According to PBE, InGaAsSb [P3m1] has a unit-cell volume of 118.8 Å³ and a number of atoms in the cell of 4. According to r²SCAN+rVV10, Rb3CePr2Se6 [C2/m] has a cell volume of 787.4 Å³, a number of atoms in the cell of 24 and a volume per atom of 32.81 Å³. According to PBE+D3, SiO2 [R32] has a cell volume V (hexagonal axes, Z = 9) of 432.8 Å³ and a volume per atom of 16.03 Å³. According to WC, RhIn2 [Fm-3m] has a unit-cell volume of 249.3 Å³ and a number of atoms in the cell of 12.